- rhombohedral Na3In3VCl8 [R-3m, No. 166]: r2SCAN+U+rVV10 net magnetic moment μ 0.20 μB per atom
- rhombohedral ordered Hg0.5Zn0.5O [R-3m, No. 166]: r²SCAN E_hull 58 meV per atom, cohesive energy 2.87 eV/atom, volumetric mass density 9.20 g/cm³, formation energy with SOC -0.975 eV/atom
- ZnSb2O6 [P42/mnm], W on Sb's site: r2SCAN with HSE06 band edges (remark: further charges may be stable) E_ZPL (hole capture, initial charge 0) 2.57 eV, Franck-Condon shift d_FC for capture of a hole by a center of charge 0 0.75 eV, mean energy of the phonons coupled to hole capture by a centre of charge 0 71 meV, Huang–Rhys factor S (lower bound, hole capture, q = 0) 10.6, ΔE_b (classical, nonradiative hole capture, q = 0) 1.10 eV, peak emission energy E_em for hole capture at charge 0 (if radiative) 1.82 eV
- Ca3VN3 [Cmcm], S on N's site, site 8g at 0.19 0.62 0.25, in the growth that favours it most: r2SCAN with HSE06 band edges defect formation energy at the valence band maximum (q = 0) 1.94 eV, defect formation energy at the valence band maximum (q = -1) 3.85 eV
- monoclinic Ni3BAs [C2/m, No. 12]: r²SCAN average QTAIM charge of Ni 0.12 e, average QTAIM charge of B -0.20 e, average QTAIM charge of As -0.17 e
- Ta2V2C3 [C2/m]: r²SCAN density of states at the Fermi level with spin-orbit coupling 0.50 per eV per atom, E_coh (SOC) 7.41 eV/atom
- tetragonal Zn3Sb2 (trizinc diantimonide) [P-42_1m, No. 113]: r²SCAN ħω_p 0.81 eV, root mean square (RMS) electron velocity on the Fermi surface 3.53 ×10⁵ m/s, ρ_0λ product 273 ×10⁻¹⁶ Ω m², lowest free-carrier plasma energy 0.71 eV, ω_p,max 0.86 eV, ρλ along the most favorable axis 247 ×10⁻¹⁶ Ω m²
- monoclinic Te3Se4 [C2/m, No. 12]: HSE06 with spin–orbit coupling n_i at room temperature 1e+21 cm⁻³, n_i at 600 K 1e+21 cm⁻³, n_i at 900 K 1.1e+21 cm⁻³